DFT results

At the r2SCAN meta-GGA level, a (110) film of PdSn (about 10 Å thick, with Pb for the outermost Sn) shows a mean density of states in a window of roughly ±0.2 eV centred on EF of 0.348 states/eV per atom.
At the DFT (PBEsol) level, AgAl2S4 (space group P-42m) (+1.5% biaxial strain in the (001) plane) shows a mean density of states in a window of roughly ±0.2 eV centred on EF of 0.614 states/eV per atom, a total energy per atom referenced to zero strain of 2.624 meV atom⁻¹ and a mean in-plane stress σ∥ (positive = tensile) of 1.199 GPa.
According to HSE03, TiTaP (space group Pmmn, #59) has a mean density of states in a window of roughly ±0.2 eV centred on EF of 0.407 states/eV per atom.
According to DFT (PBEsol), Zr4N5 (space group I4/m, #87) has a mean density of states in a window of roughly ±0.2 eV centred on EF of 0.187 states/eV per atom.
At the DFT (PBEsol) level, Hf2SSeTe2 (space group Imm2, #44) shows a mean density of states in a window of roughly ±0.2 eV centred on EF of 0.205 states/eV per atom.
According to DFT (PBEsol), Ti5Ge (space group P-62m, #189) has a mean density of states in a window of roughly ±0.2 eV centred on EF of 1.170 states/eV per atom.
According to HSE06 hybrid DFT, the (1 1 0) SrGa2Al surface (space group Pnma, #62) (9.1 Å thick film) has a mean density of states in a window of roughly ±0.2 eV centred on EF of 0.327 states/eV per atom.
According to DFT (PBEsol), AgCuCl6 (space group R-3, #148) has a mean density of states in a window of roughly ±0.2 eV centred on EF of 0.785 states/eV per atom, a G_VRH of 6.45 GPa, an E_Hill of 17.62 GPa, a C11 of 29.32 GPa, a C12 of 11.15 GPa and a C13 of 21.75 GPa.
At the BEEF-vdW level, Rh3Ga2Al (space group P4/mmm) (on the lattice of Co3Ga2Al) shows a mean density of states in a window of roughly ±0.2 eV centred on EF of 0.301 states/eV per atom.
According to DFT (PBEsol), ZrPd2 (space group Fddd) has a mean density of states in a window of roughly ±0.2 eV centred on EF of 0.366 states/eV per atom, a G_VRH of 26.72 GPa, an E_Hill of 76.36 GPa, a directionally averaged bare plasma frequency of 2.753 eV, a direction-averaged resistivity scaling figure of merit (ρ0λ) of 30.33 10⁻¹⁶ Ω m² and a Hill-averaged Poisson ratio of 0.429.
According to WC, zeta′-Au5Sn has a mean density of states in a window of roughly ±0.2 eV centred on EF of 0.284 states/eV per atom.
According to DFT (PBEsol), Mo2Au (space group I4/mmm, #139) (at 5 GPa) has a mean density of states in a window of roughly ±0.2 eV centred on EF of 0.724 states/eV per atom and a mean Fermi velocity ⟨vF⟩ of 5.582 10⁵ m/s.